Simulation summary

We ran r²SCAN on orthorhombic BiSc3Te2 [Immm, orthorhombic] and found that its unit cell volume (Z = 2) is 312.5 Å³ and its volume per atom is 26.04 Å³. When orthorhombic ThHf2N4 [Cmcm, orthorhombic] is calculated with HSE, the unit cell volume (28 atoms) is 370.4 Å³ and the volume per atom is 13.23 Å³. When triclinic CsLuHfO4 [P-1, triclinic] is calculated with r²SCAN, the unit cell volume (Z = 2) is 265.2 Å³. When Mg2SiS4 [P-3m1] is calculated with GGA-PBEsol, the volume of the conventional unit cell is 275.3 Å³, the number of formula units Z is 2 and the volume per atom is 19.67 Å³. When cubic Na6OTe2 [Fm-3m, cubic] is calculated with N12, the unit-cell volume is 888.1 Å³, the number of atoms in the cell is 36 and the volume per atom is 24.67 Å³. When Au5CoNi2 [I4/mmm] is calculated with GGA-PBEsol, the volume of the unit cell (Z = 2) is 234.8 Å³. We ran GGA-PBE on cubic Co2Cu3Al [Fd-3m, cubic] and found that its cell volume (Z = 16) is 1197 Å³ and its volume per atom is 12.47 Å³. We ran WC on orthorhombic Li3NbO4 [Imm2, orthorhombic] and found that its volume of the unit cell is 301.2 Å³, its number of atoms in the cell is 16 and its volume per atom is 18.83 Å³. We ran r2SCAN+D4 on monoclinic H4P2O2 [P2_1, monoclinic] and found that its volume of the unit cell (Z = 2) is 187.8 Å³. We ran PET-OMat-S (machine-learned potential) on orthorhombic RhAgPtNiAl4 [Pmmm, orthorhombic] and found that its volume of the unit cell is 113.2 Å³ and its number of atoms in the cell is 8. When triclinic TaW5 [P-1, triclinic] is calculated with GGA-PBEsol, the cell volume is 95.72 Å³ and the number of atoms in the cell is 6. When NbO(SeO3)F [P212121] is calculated with r2SCAN+rVV10, the conventional cell volume (28 atoms) is 409.6 Å³.